Simulation summary

* L12 Rh3V, absolute temperature 300 K: DFT-r2SCAN frequency at 50% cumulative lattice thermal conductivity 144 cm^-1, frequency at 90% cumulative lattice thermal conductivity 197 cm^-1
* I4/m Ti5Se4(100) on P42/mnm SnO2(110): r²SCAN+rVV10 shortest interfacial contact distance 1.76 Å, interface dipole barrier -2.46 eV
* YS2 in P21/c, at 300 K: DFT-r2SCAN single-grain lattice thermal conductivity κl (a axis, 100 nm grain) 2.0 W/m-K, lattice contribution to the thermal conductivity along b within one grain of size 100 nm 2.5 W/m-K, intragranular κ_lat along the c axis (grain size 100 nm) 2.3 W/m-K
* NaAgSe in F-43m: WC heat of formation -0.53 eV per atom
* SnCuF6 in P-1, absolute temperature 300 K: DFT-r2SCAN single-grain lattice thermal conductivity κl (a axis, 100 nm grain) 3.4 W/m-K, lattice contribution to the thermal conductivity along b within one grain of size 100 nm 2.8 W/m-K, intragranular κ_lat along the c axis (grain size 100 nm) 4.1 W/m-K
* Pd2Rh3Nb3 in Pmmm: DFT-r2SCAN width of the energy range where the principal components of Re ε differ in sign 0.00 eV, average interband contribution to Im(ε) in the 800–2500 nm range 57
* CaSnO2S in P4mm, at 300 K: DFT-r2SCAN lattice thermal conductivity 14 W/m-K, isotope-pure lattice thermal conductivity (LTC) 14 W/m-K, lattice thermal conductivity at a grain size of 100 nm 8.3 W/m-K, phononic thermal diffusivity 6.8 mm²/s, volumetric heat capacity at constant volume 2.00 MJ/(m³ K), heat-capacity-weighted phonon–phonon linewidth in per cent of frequency 1.4
* SnNi5Sc6 in Cmmm: DFT-r2SCAN V/N 16.8 Å3/atom
* Be2Ge2As3P in C2: DFT-HSE06 calculated smallest direct gap 1.71 eV
* Ga3RhTi in Pm-3m: DFT-r2SCAN d ln M/d ln V 3.14, inverse volume compressibility 140 GPa
* RbTe in Pbam, +1.6% uniaxial deformation along [100]: DFT-r2SCAN (remark: doubtful) effective mass of electrons 0.94 m₀
* Zn4MnMg in F-43m: DFT-r2SCAN reflectance trough wavelength 400 nm, reflectance at the dip 60 %
* defect chalcopyrite Al2HgTe4 (001), half a layer of Al termination above 2 Te, from the bulk band edges: DFT-HSE06 E_vac − E_VBM 6.40 eV
* Sr3InBi3 in Pnma: DFT-HSE06 calculated band-gap energy 0.12 eV
* K4GeSe4 in P-43n, interstitial H: r²SCAN+rVV10 with HSE06 band edges unpaired-electron count n_unp at a net charge of +1 0.00, unpaired-electron count n_unp at a net charge of 0 1, unpaired-electron count n_unp at a net charge of -1 0.00
* BaCo2F6 in P-31m: r²SCAN+U net spin moment 0.67 μB/atom